{"compound": "PuY3Rb3O8", "space_group": "R-3m, #166", "method": "r2SCAN meta-GGA", "formation enthalpy [eV per atom]": -3.05}